Computed values

K2Ca(CO3)2 in R-3m was studied in r²SCAN+rVV10, where its volume of the conventional unit cell (hexagonal axes) equals 441.5 Å³ and its number of formula units Z equals 3.